When BiCaO₂Cl [P2₁/m] is calculated with r2SCAN meta-GGA, the vibrational entropy (50 K) is 16.5 J/(mol K), the vibrational entropy (100 K) is 47.0 J/(mol K), the vibrational entropy (200 K) is 101.0 J/(mol K), the vibrational entropy (298 K) is 141.0 J/(mol K), the vibrational entropy (600 K) is 221.0 J/(mol K) and the vibrational entropy (1000 K) is 283.5 J/(mol K).
We ran r²SCAN+rVV10 on a-Ge₈Se₅₂Te₄₀ (remark: a learned potential made the glass) and found that its vibrational entropy at 300 K is 5.60 k_B per atom and its zero-point energy is 21.6 meV/atom.
We ran PBEsol+DMFT on W₃Ti₂C₂N₃ [P3m1] and found that its electronic heat capacity coefficient γ is 15.09 mJ/(mol K²).
When Ni₆CoHf₂ [C2/m] is calculated with r2SCAN meta-GGA, the energy above hull is 62 meV/atom, the cohesive energy is 5.42 eV/atom, the states at Fermi level is 0.78 per eV per atom, the unenhanced Sommerfeld coefficient is 16.56 mJ/(mol K²), the density is 11.34 g/cm³ and the formation energy with spin-orbit coupling is -0.386 eV/atom.
We ran r2SCAN meta-GGA on Cu₆Pd₁₂Mn [R-3] and found that its energy above hull is 27 meV/atom, its cohesive energy is 4.12 eV/atom, its states at Fermi level is 0.82 per eV per atom, its unenhanced Sommerfeld coefficient is 36.9 mJ/(mol K²) and its density is 10.75 g/cm³.
We ran r2SCAN meta-GGA on Ti₆O [P-31m] and found that its isochoric heat capacity (50 K) is 20.3 J/(mol K), its isochoric heat capacity (100 K) is 74.9 J/(mol K), its isochoric heat capacity (200 K) is 132.3 J/(mol K), its isochoric heat capacity (298 K) is 152.6 J/(mol K), its isochoric heat capacity (600 K) is 168.7 J/(mol K) and its isochoric heat capacity (1000 K) is 172.2 J/(mol K).
We ran r2SCAN meta-GGA on V₈Ti₅ [R-3m] and found that its energy above hull is 134 meV/atom, its cohesive energy is 4.56 eV/atom, its states at Fermi level is 1.32 per eV per atom, its unenhanced Sommerfeld coefficient is 40.4 mJ/(mol K²) and its density is 5.45 g/cm³.
When Ga₂Ag₂Ba [I4/mmm] is calculated with r2SCAN meta-GGA, the energy above hull is 29 meV/atom, the cohesive energy is 3.02 eV/atom, the states at Fermi level is 0.45 per eV per atom, the unenhanced Sommerfeld coefficient is 5.30 mJ/(mol K²) and the density is 6.98 g/cm³.
When W₄TiHf [F-43m] is calculated with r2SCAN meta-GGA, the energy above hull is 61 meV/atom, the cohesive energy is 7.21 eV/atom, the states at Fermi level is 0.36 per eV per atom, the unenhanced Sommerfeld coefficient is 5.10 mJ/(mol K²), the density is 15.04 g/cm³ and the formation energy with spin-orbit coupling is -0.043 eV/atom.
When HfPd4Au4 [I4/mmm] is calculated with r2SCAN meta-GGA, the energy above hull is 0.0 meV/atom, the cohesive energy is 4.51 eV/atom, the states at Fermi level is 0.20 per eV per atom, the unenhanced Sommerfeld coefficient is 4.32 mJ/(mol K²), the density is 15.59 g/cm³ and the formation energy with spin-orbit coupling is -0.468 eV/atom.
When LaTiN2 [Pmmn] is calculated with r²SCAN, harmonic, the ratio of the lowest phonon gap's upper edge to its lower (1 if there is no gap) by r2SCAN is 1.02, the zero-point energy by r2SCAN is 58.4 meV per atom and the vibrational entropy at 298 K by r2SCAN is 86.0 J/(mol K).
We ran r2SCAN meta-GGA on GaMnCu₂Se₄ [I-42m] and found that its energy above hull is 12 meV/atom, its cohesive energy is 3.57 eV/atom, its states at Fermi level is 0.40 per eV per atom, its unenhanced Sommerfeld coefficient is 7.44 mJ/(mol K²) and its density is 5.34 g/cm³.